First-principles data

## MgCd3O4 (Pmmm), O vacancy, site 1e at 0 0.5 0, in the growth that favours it most
r²SCAN with HSE06 band edges results
remark: further charges may be stable
defect formation energy with EF halfway between the VBM and CBM: -1.05 eV

## ordered Hg0.5Cd0.5Te (#156), lithium at the mercury position (LiHg), in the growth that favours it most
r²SCAN+rVV10 with HSE06 band edges results
defect formation energy with EF halfway between the VBM and CBM: 0.34 eV

## α-GeTe (#160), antimony at the tellurium position (SbTe), in the growth that favours it most
r²SCAN+rVV10 with HSE06 band edges results
defect formation energy with EF halfway between the VBM and CBM: 0.43 eV

## Sr2SmSbO6 (#14), nitrogen at the oxygen position (NO), site 4e at 0.27 0.69 0.04, in the growth that favours it most
r²SCAN with HSE06 band edges results
defect formation energy with EF halfway between the VBM and CBM: 2.83 eV

## Cu4SnP10 (#160), oxygen at the phosphorus position (OP), site 9b at 0.16 0.84 0.83, in the growth that favours it most
r²SCAN with HSE06 band edges results
remark: further charges may be stable
defect formation energy with EF halfway between the VBM and CBM: 2.02 eV

## BiMg2O2(PO4) (Pnma), Li on Mg's site, site 4c at 0.41 0.25 0.8, in the growth that favours it most
r²SCAN with HSE06 band edges results
remark: further charges may be stable
defect formation energy with EF halfway between the VBM and CBM: 0.36 eV

## LiScO2 (#141), interstitial lithium (Li_i), in the growth that favours it most
r²SCAN with HSE06 band edges results
remark: further charges may be stable
defect formation energy with EF halfway between the VBM and CBM: -0.53 eV

## YPS4 (#142), interstitial lithium (Li_i), in the growth that favours it most
r²SCAN with HSE06 band edges results
remark: further charges may be stable
defect formation energy with EF halfway between the VBM and CBM: 0.51 eV

## Ba2BiInSe5 (#36), magnesium at the indium position (MgIn), in the growth that favours it most
r²SCAN+rVV10 with HSE06 band edges results
remark: further charges may be stable
defect formation energy with EF halfway between the VBM and CBM: -0.01 eV

## double perovskite La2ZnTiO6, aluminum at the titanium position (AlTi), in the growth that favours it most
r²SCAN with HSE06 band edges results
defect formation energy with EF halfway between the VBM and CBM: -0.28 eV

## sodalite-type Mg4P6N12S, aluminum at the magnesium position (AlMg), in the growth that favours it most
r²SCAN with HSE06 band edges results
defect formation energy with EF halfway between the VBM and CBM: 0.49 eV

## Ag2VO2(AsO4) (#2), silicon at the arsenic position (Si_As), in the growth that favours it most
r²SCAN with HSE06 band edges results
defect formation energy with EF halfway between the VBM and CBM: 1.15 eV

## ErMoO4F (P21/c), Co on Mo's site, in the growth that favours it most
r²SCAN with HSE06 band edges results
defect formation energy with EF halfway between the VBM and CBM: 4.24 eV

## Cu2Ga2Te3S (#5), vanadium at the copper position, in the growth that favours it most
r²SCAN+rVV10 with HSE06 band edges results
defect formation energy with EF halfway between the VBM and CBM: 1.83 eV

## Cd2GeSiP4 (I-4), Cd vacancy, site 2c at 0 0.5 0.25, in the growth that favours it most
r²SCAN with HSE06 band edges results
remark: further charges may be stable
defect formation energy with EF halfway between the VBM and CBM: 1.42 eV

## Cd3O2S (#9), sulfur-site vacancy (VS), in the growth that favours it most
r²SCAN with HSE06 band edges results
remark: further charges may be stable
defect formation energy with EF halfway between the VBM and CBM: -0.74 eV

## K₄ZnAs₂ (R3̄m), Zn-on-K antisite, Wyckoff position 6c at (0, 0, 0.38), growth conditions giving the defect its lowest formation energy
r²SCAN+rVV10 with HSE06 band edges results
remark: further charges may be stable
defect formation energy with EF halfway between the VBM and CBM: 1.57 eV

## Cu₂GaBS₄ (I4̄), substitutional Sm on the Cu site, Wyckoff position 2c at (0, 0.5, 0.25), growth conditions giving the defect its lowest formation energy
r²SCAN with HSE06 band edges results
remark: further charges may be stable
defect formation energy with EF halfway between the VBM and CBM: 4.62 eV

## CuScSb2S5 (#36), magnesium at the copper position (MgCu), in the growth that favours it most
r²SCAN+rVV10 with HSE06 band edges results
defect formation energy with EF halfway between the VBM and CBM: 0.83 eV

## LaSb5O12 (#166), nitrogen at the oxygen position (NO), site 18h at 0.13 0.87 0.72, in the growth that favours it most
r²SCAN with HSE06 band edges results
defect formation energy with EF halfway between the VBM and CBM: 3.25 eV

## Cu4CdZnSn2S8 (#111), aluminum at the zinc position (AlZn), in the growth that favours it most
r²SCAN with HSE06 band edges results
defect formation energy with EF halfway between the VBM and CBM: 0.43 eV

## AgCuAl2Te4 (I-42m), Si on Al's site, in the growth that favours it most
r²SCAN+rVV10 with HSE06 band edges results
defect formation energy with EF halfway between the VBM and CBM: 0.94 eV

## ordered ZnTe0.125Se0.875 (#216), zinc-site vacancy (VZn), site 16e at 0.62 0.62 0.62, in the growth that favours it most
r²SCAN with HSE06 band edges results
remark: further charges may be stable
defect formation energy with EF halfway between the VBM and CBM: 1.35 eV

## Bi6Ti3TeO18 (#1), tin at the bismuth position (SnBi), site 1a at 0 0 0, in the growth that favours it most
r²SCAN with HSE06 band edges results
defect formation energy with EF halfway between the VBM and CBM: 1.85 eV